{"compound": "SrSc7In7SnF48", "space_group": "P1", "method": "r2SCAN0", "net magnetisation [μB per formula unit]": 0.00}
{"compound": "C₂KO₆Sc", "space_group": "P6̄", "method": "r2SCANh", "magnetic moment [μB/formula unit]": 0.00}
{"compound": "Co2PtPd", "space_group": "P4/nmm", "method": "GAM", "total spin moment [μB/formula unit]": 4.65}
{"compound": "AlLiS₃Zn", "space_group": "Cmc2₁", "method": "r2SCAN+rVV10", "net magnetic moment [μB per formula unit]": 0.00}
{"compound": "Pt₅Rh₄", "space_group": "I4/mmm", "method": "r²SCAN", "magnetic moment [μB/formula unit]": 4.83}
{"compound": "μ-phase Fe₆Ta₇", "method": "r²SCAN", "total spin moment [μB per formula unit]": 0.00}
{"compound": "zinc oxysulfate (Zn₃O(SO₄)₂)", "space_group": "P2₁/m", "method": "r2SCAN+rVV10", "magnetic moment [μB per formula unit]": 0.00}
{"compound": "Ni₄TaTi", "space_group": "F4̄3m", "method": "GGA-PBE", "remark": "another spin order may be lower", "total magnetic moment per formula unit [μB]": 0.77}
{"compound": "Ti6OsAs2", "space_group": "P-62m", "method": "r²SCAN", "net moment [μB/formula unit]": 1.69}
{"compound": "GeLaPd", "space_group": "I4₁md", "method": "r²SCAN", "magnetic moment per formula unit [μB]": 0.00}
{"compound": "La₃N₆V₂", "space_group": "I4/mmm", "method": "r²SCAN", "net magnetic moment [μB/formula unit]": 0.00}
{"compound": "L10 iron platinum", "space_group": "P4/mmm", "method": "rev-vdW-DF2", "remark": "in its own antiferromagnetic order", "total magnetization per formula unit [μ_B]": 0.00}
{"compound": "NaZn3(CO3)4", "space_group": "R32", "method": "r²SCAN", "magnetic moment [μB per formula unit]": 1.0}
{"compound": "KSbSr", "space_group": "P6₃/mmc", "method": "GGA-PBE", "magnetic moment [μB per formula unit]": 0.00}
{"compound": "ZnIn7Ga2ON9", "space_group": "Cm", "method": "r²SCAN", "total magnetic moment [μB/formula unit]": 0.00}
{"compound": "silver neptunyl(V) selenite (AgNpO₂(SeO₃))", "space_group": "P1̄", "method": "r2SCAN+U", "net moment per formula unit [μB]": 2.0}